Calculated properties

| compound | space group | system | experiment | theory | remark | result |
|---|---|---|---|---|---|---|
| GaPdCr6 | Pm-3 | - | - | DFT-LDA | - | density of states within about 0.2 eV of the Fermi level 0.944 states/eV per atom |
| TaHf3CN3 | Pmm2 | - | - | r2SCAN-L | doubtful: the k-mesh, or the interpolation on it, may be too coarse | density of states within about 0.2 eV of the Fermi level 0.297 states/eV per atom |
| FeB-type ZrGe | - | -1.5% equibiaxial strain in (001) | - | r2SCAN meta-GGA | - | density of states within about 0.2 eV of the Fermi level 0.208 states/eV per atom; energy relative to the unstrained cell 7.500 meV/atom; mean in-plane stress, positive in tension -4.356 GPa |
| HfMoN2 | P4/mmm | on the lattice of TiMoN2 | - | MGGAC | - | density of states within about 0.2 eV of the Fermi level 0.523 states/eV per atom; mean Fermi velocity 5.506 10⁵ m/s |
| InSc4C2S (11-20) | P-6m2 | 6.7 Å slab | - | HISS | - | density of states within about 0.2 eV of the Fermi level 0.183 states/eV per atom |
| Al3CuFe2 | P4/mmm | ε_[110] = +0.75%, uniaxial | - | WC | - | density of states within about 0.2 eV of the Fermi level 0.815 states/eV per atom; spin polarisation near the Fermi level -15.20 %; largest spin moment on one atom 0.098 μB |
| Al5NiMoTi | P2 | - | - | MS-PBEl | - | density of states within about 0.2 eV of the Fermi level 0.607 states/eV per atom |
| Ni5Ta | Cmmm | -1.5% equibiaxial strain in (001) | - | HISS | - | density of states within about 0.2 eV of the Fermi level 0.381 states/eV per atom; energy relative to the unstrained cell 5.531 meV/atom; mean in-plane stress, positive in tension -5.218 GPa |
| Cu2YBaGe2 | P-3m1 | - | - | DFT-LDA | - | density of states within about 0.2 eV of the Fermi level 0.411 states/eV per atom |
| GaNbTiC | P63mc | - | - | r2SCAN+SOC | - | density of states within about 0.2 eV of the Fermi level 0.288 states/eV per atom |
| ZrPtSe3Te | Pm | ε_[001] = +0.75%, uniaxial | - | rev-vdW-DF2 | - | density of states within about 0.2 eV of the Fermi level 0.227 states/eV per atom; energy relative to the unstrained cell 0.292 meV/atom; uniaxial stress, positive in tension 0.546 GPa |
| Al3NiCoRu | P4mm | +2% biaxial strain in (001), no Poisson relaxation | - | DFT (PBEsol) | - | density of states within about 0.2 eV of the Fermi level 0.419 states/eV per atom; Drude plasma energy (mean over directions) 3.958 eV; Drude plasma energy (in the basal plane) 4.226 eV; resistivity times mean free path, ρλ (mean over directions) 16.13 10⁻¹⁶ Ω m²; resistivity times mean free path, ρλ (in the basal plane) 13.47 10⁻¹⁶ Ω m²; resistivity times mean free path, ρλ (along c) 26.70 10⁻¹⁶ Ω m² |
| TlAgSe2 | R-3m | +1.2% equibiaxial strain in (11-20) | - | WC | - | density of states within about 0.2 eV of the Fermi level 0.651 states/eV per atom; mean Fermi velocity 5.472 10⁵ m/s |
| Tl3H2F | Immm | under 1.5 GPa | - | PBEsol+D3(BJ) | - | density of states within about 0.2 eV of the Fermi level 0.325 states/eV per atom |
| Mg3Pt7 | - | (100) film, about 14 Å thick ({110} on the underlying cubic axes), with Zn for the outermost Mg | - | HSE06 hybrid DFT | - | density of states within about 0.2 eV of the Fermi level 0.423 states/eV per atom |
| AlCoTi2 (11-20) | R3m | 7.1 Å slab | - | DFT (PBEsol) | - | density of states within about 0.2 eV of the Fermi level 1.085 states/eV per atom; spin polarisation near the Fermi level 0.72 %; largest spin moment on one atom 0.613 μB |
| CuAgTeO (100) | P4/nmm | 5.6 Å slab | - | DFT-LDA | doubtful | density of states within about 0.2 eV of the Fermi level 0.692 states/eV per atom |
| CuMoHf2 | P4/mmm | - | - | TM | - | density of states within about 0.2 eV of the Fermi level 0.871 states/eV per atom; mean Fermi velocity 4.006 10⁵ m/s |
| NbTaSc2Ge2 | P-4m2 | - | - | HSEsol | - | density of states within about 0.2 eV of the Fermi level 0.785 states/eV per atom |
| FeMo4W5 | P4/mmm | in the Nb5Mo4Fe lattice | - | MS-PBEl | - | density of states within about 0.2 eV of the Fermi level 0.492 states/eV per atom; spin polarisation near the Fermi level -6.21 %; largest spin moment on one atom 2.160 μB |
| Heusler Co2MnGe | - | -2% equibiaxial strain in (111) | unstrained Co2MnGe (L21, Fm-3m): ordered moment 3.6 μB (for Mn) | rVV10 | - | density of states within about 0.2 eV of the Fermi level 0.309 states/eV per atom; mean Fermi velocity 5.165 10⁵ m/s; spin polarisation near the Fermi level 98.42 %; largest spin moment on one atom 2.923 μB |
| CrB-type VB | - | - | - | DFT-LDA | - | density of states within about 0.2 eV of the Fermi level 0.308 states/eV per atom; mean Fermi velocity 4.011 10⁵ m/s |
| Co2BaGe | P63/mmc | under 3 GPa | - | r2SCAN meta-GGA | - | density of states within about 0.2 eV of the Fermi level 0.323 states/eV per atom; spin polarisation near the Fermi level -17.17 %; largest spin moment on one atom 1.736 μB |
| Ir4Ru (100) | I4/m | 12.1 Å slab | - | DFT-LDA | - | density of states within about 0.2 eV of the Fermi level 1.166 states/eV per atom |
| Rh3Ta | P63/mmc | - | - | TM | - | density of states within about 0.2 eV of the Fermi level 0.661 states/eV per atom |
| PtPd4Se | C2/m | - | - | WC | - | density of states within about 0.2 eV of the Fermi level 0.767 states/eV per atom |
| CuAu2Ge4 | R-3m | - | - | HISS | - | density of states within about 0.2 eV of the Fermi level 0.338 states/eV per atom |
| Al2MoW | Pm | - | - | DFT (PBEsol) | - | density of states within about 0.2 eV of the Fermi level 0.501 states/eV per atom; shear modulus (Hill average) 86.87 GPa; Young's modulus (Hill average) 227.1 GPa; Drude plasma energy (mean over directions) 5.097 eV; resistivity times mean free path, ρλ (mean over directions) 10.78 10⁻¹⁶ Ω m²; Poisson's ratio (Hill average) 0.307 |
| InRuMg | Amm2 | - | - | OFR2 | - | density of states within about 0.2 eV of the Fermi level 0.412 states/eV per atom |
| orthorhombic PtSi | Pnma | -1.5% equibiaxial strain in (100) | - | DFT-LDA | - | density of states within about 0.2 eV of the Fermi level 0.237 states/eV per atom; energy relative to the unstrained cell 6.401 meV/atom; mean in-plane stress, positive in tension -4.650 GPa |
| Pt3YbB2 | P6/mmm | - | - | DFT-LDA | doubtful: the average over energy may be far from the value at the Fermi level itself, and can even change the other way | density of states within about 0.2 eV of the Fermi level 1.758 states/eV per atom |
| Zr4Ta2C5 | C2/m | (010) surface, 9.7 Å film | - | DFT (PBEsol) | - | density of states within about 0.2 eV of the Fermi level 0.587 states/eV per atom |